Computed values

NaInP2Se6 (P-31c, trigonal) (wavelength: 213, thickness: 1000, diameter: 30, bias: 2, gap: HSE06, bands: semilocal) was studied in AMSET (on r2SCAN's bands), where its photodiode electron mobility μn equals 72.7 cm²/Vs and its mobility μp of holes in the photodiode material equals 4.5 cm²/Vs.
Within AMSET (on HSE06's bands), PbHgSe2 (P3m1, trigonal) (wavelength: 980, thickness: 1000, diameter: 20, bias: 1, gap: HSE06, bands: hse06) is found to have a photodiode electron mobility μn of 201.3 cm²/Vs and a mobility μp of holes in the photodiode material of 17.0 cm²/Vs.